Calculated properties

At the r2SCAN level, RbCuScF₆ (rubidium copper scandium fluoride) in P312 shows a volume of 17.1 Å³/atom.